crystal	space group	case	theory	remark	result
C12H20OS4	P-1, triclinic	-	DFT-HSE06	-	calculated band gap 3.91 eV
LiWSbO6	Pbcn, orthorhombic	-	DFT-HSE06	-	calculated least direct gap 4.23 eV; calculated band gap with spin-orbit coupling 4.22 eV; calculated least direct gap with spin-orbit coupling 4.22 eV
Ti2Pt9Cu	P4/mmm, tetragonal	-	DFT-r2SCAN	metallic, and in good metals electrons carry most of the heat	bulk over shear modulus 2.56; longitudinal sound speed 4.62 km/s; transverse sound speed 2.34 km/s; mean sound speed 2.63 km/s; Debye temperature 318 K; minimum lattice thermal conductivity 0.86 W/(m K)
Ga2Al4O9	P-3c1, trigonal	at 600 kelvin	DFT-r2SCAN	-	lattice thermal conductivity 7.2 W/(m K); isotopically pure lattice thermal conductivity 7.3 W/(m K); lattice thermal conductivity in 100 nm grains 5.4 W/(m K); lattice thermal diffusivity 1.7 mm²/s; isochoric heat capacity 4.17 MJ/(m³ K); heat capacity weighted anharmonic linewidth percent of frequency 2.5